Simulation summary

We ran r2SCAN on In1 Ni6 Ta1 in P4/mmm and found that its product of resistivity and electron mean free path along the least favourable axis is 49.5 ×10⁻¹⁶ Ω m². We ran r²SCAN shifted to the HSE06 gap on Cr1 Cs2 Cu2 S4 in P4_2/mcm and found that its calculated offset of the absorption onset above the band gap is 0.48 eV, its direct absorption onset at α = 10 μm⁻¹ is 1.93 eV, its linear absorption coefficient (direct transitions, 589 nm) is 13 per μm and its theoretical maximum power conversion efficiency of a 0.5 μm thick solar cell from direct absorption is 18.1 %. When Cu1 Ga1 Mg2 Se4 in I-42m is calculated with r2SCAN, the Fröhlich coupling constant α_h is 0.99 and the electron Fröhlich coupling constant is 0.37. When the (100) facet of F4 Fr2 Mg1 in I4/mmm (4.2-Å-thick slab) is calculated with r2SCAN, the calculated minimum direct band gap is 5.877 eV. We ran r2SCAN on Cd2 Se1 Te2 Zn1 in Imm2 and found that its incompressibility is 46 GPa. We ran r²SCAN+rVV10 and r²SCAN on CdC2H3PO3·H2O in Pmn2_1 and found that its stiffness matrix element C44 is 10.5 GPa, its stiffness matrix element C55 is 6.8 GPa and its stiffness matrix element C66 is 7.8 GPa. We ran r²SCAN+U on As1 Mn1 O8 Y2 in I-4m2 and found that its B/G is 2.49, its speed of longitudinal sound waves is 6.77 km s⁻¹, its transverse sound velocity is 3.46 km s⁻¹, its average acoustic velocity is 3.87 km s⁻¹, its θ_Debye is 489 K and its minimum phonon thermal conductivity is 1.4 W/(m·K). When YPd2Sn in Fm-3m is calculated with PBEsol with spin–orbit coupling, the superconducting gap Δ is 0.97 meV, the spread in the pairing gap Δ is 54 %, the London penetration depth λ_L is 71 nm, the coherence length in the superconducting state is 47 nm, the phonon-enhanced Sommerfeld coefficient is 11 mJ/(K² mol of formula units) and the sum of the spin-up and spin-down DOS at the Fermi energy is 0.48 per eV per atom. We ran r2SCAN on Cd3ZnS4 in P-43m and found that its max. polar LO freq. is 307 cm-1. We ran r2SCAN on As4 Cu3 Rh1 Sr2 in P-4m2 and found that its density of electronic states at ε_F is 0.37 per eV per atom. We ran HSE06 on Ba2Hf7O16 in R-3 and found that its high-frequency dielectric constant is 4.10, its index of refraction is 2.03, its n_max − n_min is 0.043, its R (below E_g) is 0.115 and its high-frequency polarizability α_∞ is 39.2 Å³ per formula unit. We ran r2SCAN on ilmenite-type sodium metaniobate and found that its stiffness matrix element C15 is 8.6 GPa. When Cd2 Hg1 Se1 Te2 in Cm is calculated with DSH, the calculated minimum direct band gap is 1.037 eV. When Au2 O4 Zn1 in I4_1/a is calculated with r²SCAN shifted to the HSE06 gap, the refractive index extrapolated to infinite wavelength is 2.64, the high-frequency dielectric constant is 6.95, the index of refraction n for 589 nm light is 2.82, the double refraction at long wavelengths is 0.128, the optical anisotropy Δn (589 nm) is 0.135 and the Abbe coefficient is 11. We ran r²SCAN with HSE06 band edges on Th vacancy in Th2S5 in Pbcn (in the growth that favours it most) (remark: further charges may be stable) and found that its defect formation energy ΔH_D,q (q = +4, E_F = E_V) is 2.34 eV, its defect formation energy ΔH_D,q (q = +3, E_F = E_V) is 2.25 eV, its defect formation energy ΔH_D,q (q = +2, E_F = E_V) is 1.98 eV, its defect formation energy ΔH_D,q (q = +1, E_F = E_V) is 2.69 eV, its defect formation energy ΔH_D,q (q = 0, E_F = E_V) is 2.45 eV and its defect formation energy ΔH_D,q (q = -1, E_F = E_V) is 3.32 eV. When C15H19ClN2OS in P-1 is calculated with r²SCAN+rVV10, the S quadrupolar coupling constant C_Q (absolute value) is 34.2 MHz, the highest S NQR frequency is 18.5 MHz, the electric field gradient (EFG) V_zz at chlorine nuclei is 34.5 ×10²¹ V/m², the η of the EFG at Cl is 0.13, the Cl quadrupolar coupling constant C_Q (absolute value) is 68.2 MHz and the highest Cl NQR frequency is 34.2 MHz. We ran r²SCAN shifted to the HSE06 gap on Li1 Na3 S6 Zr2 in C2/m and found that its RI (λ = 589 nm, ⊥ ab plane) is 2.48, its refractive index at 589 nm for light polarized along b is 2.72 and its index of refraction along a at a wavelength of 589 nm is 2.73. We ran r²SCAN with spin–orbit coupling on Bi1 Nd1 Pd1 in F-43m (remark: The undoped crystal's own electrons and holes change the coefficient by 10 μV/K or more up to 10¹⁹ per cm³ at 300 K, up to 10¹⁹ at 600 K and up to 10²⁰ at 900 K, and the second set's often at heavier doping and lower temperature too. Those values, of which some even have their sign reversed, hang on the gap, and on giving electrons and holes the same relaxation time. In the DFT code and without spin-orbit coupling, HSE06 gives these bands a gap of 0.35 eV) and found that its intrinsic S at T = 300 K (DOS scattering model) is 222 μV/K, its intrinsic S at T = 600 K (DOS scattering model) is 135 μV/K and its intrinsic S at T = 900 K (DOS scattering model) is 101 μV/K. When Ba3 Ga5 in Cmcm is calculated with r2SCAN, the ε_2 at 3 eV excluding the intraband (Drude) term is 14 and the ε_2 at 5 eV excluding the intraband (Drude) term is 5.5. When O26 Si4 Sr3 Ta6 in P-62m is calculated with r2SCAN, the G-modulus is 77 GPa and the Young's modulus is 182 GPa. We ran r²SCAN with HSE06 band edges on germanium replacing boron (Ge_B) in alpha-trilithium borate (remark: further charges may be stable) and found that its luminescence band width at 300 K for capture of a hole by the defect with charge -1 is 0.81 eV. We ran r2SCAN on ordered Pt3In0.5Al0.5 in P4/mmm and found that its cell volume per atom is 15 Å^3/atom. We ran r2SCAN on Ir5 Nb1 Ti6 in Immm and found that its cell volume per atom is 15 Å^3/atom. When Ag2 Ba3 Dy2 O5 Te2 in Cmc2_1 is calculated with r²SCAN+rVV10, the cell volume per atom is 21 Å^3/atom. When the (0001) facet of Al5 Mn1 in P-62m is calculated with r2SCAN, the surface energy per unit area is 1.0 J/m^2. When Cd2 O1 Sr6 in P2_1/c is calculated with r²SCAN+rVV10, the cell volume per atom is 34 Å^3/atom. We ran r2SCAN on Heusler Ru2TaAl and found that its B/G is 1.74, its speed of longitudinal sound waves is 6.27 km s⁻¹, its transverse sound velocity is 3.58 km s⁻¹, its average acoustic velocity is 3.98 km s⁻¹, its θ_Debye is 485 K and its minimum phonon thermal conductivity is 1.3 W/(m·K). When Co1 Rh4 Sc5 in P4/mmm is calculated with r2SCAN, the 3d-projected local density of states at the Fermi level per eV per scandium atom is 0.22, the 3d-projected local density of states at the Fermi level per eV per cobalt atom is 0.14 and the 4d-projected local density of states at the Fermi level per eV per rhodium atom is 0.17. We ran r²SCAN+rVV10 shifted to the HSE06 gap on Pb2P2Se6 (lead selenohypodiphosphate) in P2_1/c and found that its calculated offset of the absorption onset above the band gap is 0.26 eV, its direct absorption onset at α = 10 μm⁻¹ is 2.84 eV, its linear absorption coefficient (direct transitions, 589 nm) is 0.00 per μm and its theoretical maximum power conversion efficiency of a 0.5 μm thick solar cell from direct absorption is 10.4 %. We ran r²SCAN+rVV10 on C8H8BrNO2 in P2_1 and found that its 2p-projected electron count per N site in the occupied bands is 4.1, its N 2p-band center vs. VBM (occupied states) is -5.58 eV, its 4p-projected electron count per Br site in the occupied bands is 5.0 and its Br 4p-band center vs. VBM (occupied states) is -2.77 eV. We ran HSE06 with spin–orbit coupling on CB electrons in orthorhombic lanthanum scandium oxide in Pnma and found that its Seebeck coefficient at 300 K and a carrier concentration of 1e+18 cm⁻³ is -539 μV/K, its Seebeck coefficient at 300 K and a carrier concentration of 1e+19 cm⁻³ is -343 μV/K, its Seebeck coefficient at 300 K and a carrier concentration of 1e+20 cm⁻³ is -164 μV/K and its Seebeck coefficient at 300 K and a carrier concentration of 1e+21 cm⁻³ is -63 μV/K. We ran HSE06 on I2 Se1 Te1 in Cm and found that its calculated direct band gap is 1.09 eV, its calculated band gap including spin-orbit coupling is 0.48 eV and its calculated minimum vertical band gap in the presence of SOC is 0.76 eV.